Computed values

r²SCAN run on monoclinic NaAsS₂ (P2₁/c) finished: formation energy per atom = -0.7 eV per atom
HSE06 run on trigonal Eu₂GeI₆ (P3̄1m) finished: calculated energy gap = 3.0 eV
HSE06 run on SrMnSn3 (Pm-3m), on the lattice of SrMnGa3 finished: DOS within ~0.4 eV of EF = 0.363 states/eV per atom, degree of spin polarisation around EF = 19.29 %, maximum local spin moment = 2.989 Bohr magnetons
r²SCAN run on orthorhombic GaPt₅ (Cmmm) finished: formation energy per atom = -0.3 eV per atom
r²SCAN run on Cs3NaTc2O8 (C2/m) finished: mean atoms-in-molecules (AIM) charge on Cs = 0.88 e, mean atoms-in-molecules (AIM) charge on Na = 0.91 e, mean atoms-in-molecules (AIM) charge on Tc = 2.32 e, mean atoms-in-molecules (AIM) charge on O = -1.02 e
r²SCAN+rVV10 run on monoclinic NpAc₂K₃S₆ (C2/m) finished: density-of-states mass of conduction electrons = 1.2 mₑ, effective density of states in the conduction band at 300 K = 3.1e+19 per cm³, CB1–CB2 separation within the CBM spin channel = 0.01 eV, hole mass = 32 mₑ, density-of-states mass md* for holes = 13 mₑ, hole effective density of states (Nv) at 300 K = 1.2e+21 per cm³
LDA run on monoclinic Pb₄Mg₃S₃Se₄ (Cm), As substituting for Se (site 4 of 4), 1 of 12 replaced (remark: doubtful: it includes the strain energy of another functional's geometry) finished: substitution energy = 1.6 eV
r²SCAN run on orthorhombic In₄AgBa (Cmcm) finished: G = 22 GPa, modulus of elasticity in tension = 56 GPa
r²SCAN run on triclinic Cs₃LaN₁₈ (P1̄) finished: formation energy per atom = -0.2 eV per atom
r²SCAN+rVV10 run on orthorhombic CdCa₂Sb₂ (Cmc2₁) finished: mean atoms-in-molecules (AIM) charge on Ca = 1.41 e, mean atoms-in-molecules (AIM) charge on Cd = 0.10 e, mean atoms-in-molecules (AIM) charge on Sb = -1.46 e
HSE06 run on Ag2PdSnF8 (P-1), (110) surface, ending in F over F and F, from the bulk band edges finished: surface ionization energy = 7.8 eV
HSE06 run on Ba2IrZnN (P4/mmm), -1% uniaxial strain along [110] finished: lowest zone-center optical phonon frequency (negative if imaginary) = 27.71 1/cm
MACE-MPA-0 (machine-learned potential) run on orthorhombic Au₄Pd₆EuLa (Immm) finished: formation energy per atom = -0.6 eV per atom
r²SCAN run on La2Si2O7 (P1) finished: average volume of lanthanum atoms by Bader partitioning = 18.0 Å³, average volume of silicon atoms by Bader partitioning = 2.9 Å³, average volume of oxygen atoms by Bader partitioning = 15.1 Å³
r²SCAN run on hexagonal Sr₅Ba₄ (P6₃/mcm) finished: electron population outside the atomic regions per formula unit = 0.12
r²SCAN+rVV10 shifted to the HSE06 gap run on monoclinic C₁₂H₁₀CdN₂O₈ (P2/c) finished: direct absorption onset at α = 1 μm⁻¹ = 3.66 eV, calculated absorption onset relative to the band gap = 0.13 eV, direct absorption onset at α = 10 μm⁻¹ = 3.80 eV, direct absorption coefficient at 589 nm = 0.00 per μm, maximum theoretical PV efficiency for a 0.5-micrometer-thick absorber (direct absorption only) = 0.8 %